Compound & Space group & Method & Result \\
\hline
Ta3Pb2TlO10 & P4/mmm, no. 123 & DFT-HSE06 & volume of the unit cell 238.4 Å³; number of atoms in the cell 16 \\
Ti2SnO6 & C222 & MACE-MPA-0 (machine-learned potential) & volume of the unit cell 385.7 Å³; number of atoms in the cell 18 \\
Zn2RhTi & F-43m, no. 216 & DFT-r2SCAN & volume of the unit cell (16 atoms) 226.4 Å³; volume per atom 14.15 Å³ \\
Sn4CdS2Te3 & I4/mmm, no. 139 & PET-MAD-S 1.6 (machine-learned potential) & volume of the unit cell (Z = 2) 578.2 Å³; volume per atom 28.91 Å³ \\
Pb2Ni3MnTi4Sb2 & Cmm2, no. 35 & DFT-PBEsol & volume of the unit cell 417.1 Å³; number of formula units Z 2 \\
WHf4Si5 & R-3m, no. 166 & DFT-PBEsol & volume of the unit cell (hexagonal axes, 30 atoms) 537.4 Å³ \\
AlYSc2O6 & P4/mmm & DFT-PBE & volume of the unit cell 130.8 Å³; number of formula units Z 1 \\
fcc Rh & - & DFT-r2SCAN & volume of the unit cell (4 atoms) 54.87 Å³ \\
KGeH2 & P1, no. 1 & DFT-r2SCAN & volume of the unit cell 157.4 Å³; number of atoms in the cell 8 \\
PtMnFe2 & P-6m2, no. 187 & DFT-r2SCAN & volume of the unit cell 54.91 Å³; number of atoms in the cell 4 \\
Ru2BaO6 & P6_3/mmc, no. 194 & DFT-r2SCAN & volume of the unit cell 258.5 Å³; number of atoms in the cell 18; volume per atom 14.36 Å³ \\
B2 MgLa & - & vdW-DF-cx & volume of the unit cell 60.34 Å³; number of formula units Z 1; volume per atom 30.17 Å³ \\
GaBi2ScO6 & R-3, no. 148 & MACE-MPA-0 (machine-learned potential) & volume of the unit cell (hexagonal axes) 401.8 Å³; number of atoms in the cell 30; volume per atom 13.39 Å³ \\
Al3Rh & Cmcm, no. 63 & PET-OMat-S (machine-learned potential) & volume of the unit cell (Z = 4) 245.6 Å³ \\
SnY6Si2 & Immm, no. 71 & DFT-r2SCAN & volume of the unit cell (36 atoms) 952.6 Å³ \\
KCu2I3 & Cmcm & r²SCAN+rVV10 & volume of the unit cell 765.4 Å³; number of atoms in the cell 24 \\
NbO2 & C2/m, no. 12 & DFT-PBEsol & volume of the unit cell (Z = 8) 319.9 Å³; volume per atom 13.33 Å³ \\
Zr3ScSi4 & Imm2, no. 44 & DFT-PBE & volume of the unit cell (Z = 2) 283.9 Å³ \\
W6VTi & P4/mmm, no. 123 & PET-MAD-S 1.6 (machine-learned potential) & volume of the unit cell 125.2 Å³; number of formula units Z 1 \\
Pt3Au2Cu & P-3m1 & DFT-r2SCAN & volume of the unit cell (6 atoms) 92.63 Å³ \\
InCd4Ti4B6 & P3m1, no. 156 & DFT-r2SCAN & volume of the unit cell (15 atoms) 204.5 Å³; volume per atom 13.63 Å³ \\
InTcPa & C2/m, no. 12 & DFT-r2SCAN & volume of the unit cell (Z = 4) 265.1 Å³ \\
HfZr3Hg2 & P4mm & DFT-PBEsol & volume of the unit cell 129.1 Å³; number of formula units Z 1 \\
InTe & Fm-3m, no. 225 & DFT-r2SCAN & volume of the unit cell 241.8 Å³; number of formula units Z 4 \\